Simulation summary

Compound	Symmetry	Theory	Unit-cell volume [Å³]	Number of atoms in the cell
rubidium potassium copper hydride RbKCu2H4	F-43m	DFT (PBEsol)	446.3	32